DFT results

Calculations on WMo₃Se₂S₆ (P-6m2) with r2SCAN+rVV10 yield a Cv (T = 50 K) of 37 J/(mol K), a Cv (T = 100 K) of 114 J/(mol K), a Cv (T = 200 K) of 217 J/(mol K), a Cv (T = 298 K) of 257 J/(mol K), a Cv (T = 600 K) of 288 J/(mol K) and a Cv (T = 1000 K) of 295 J/(mol K).
Calculations on Ni2IrSi (P4/mmm) with DFT-r2SCAN yield an energy above the convex hull of 51 meV per atom, a cohesive energy of 5.66 eV per atom, a density of states at the Fermi level of 0.42 per eV per atom, a γ_band of 4.00 mJ/(mol K²), a mass per unit volume of 12.02 g/cc and a heat of formation with spin-orbit effects included of -0.384 eV per atom.